Calculated properties

1. Rb2Si4O9 (P63/m), gap: G0W0, wavelength: 193, thickness: 500: r2SCAN with independent particles and G0W0's gap, at long wavelengths zero-frequency IPA refractive index n(0) 1.57, independent-particle birefringence Δn in the long-wavelength limit 0.018